Calculated properties

BaCoF6 in R-3m / r2SCAN+U / density: 4.75 g/cm^3 / ΔE vs. competing phases: -88 meV/atom